Calculated properties

r2SCAN predicts that F3Mg3N [Pm-3m] (temp. 600 K) has a wavenumber below which vibrational modes carry 50% of the heat current of 112 cm-1 and a wavenumber below which vibrational modes carry 90% of the heat current of 292 cm-1.
r2SCAN+rVV10 gives O13P2Te4 [P2_1/c] an electron band mass of 5.80 m_0.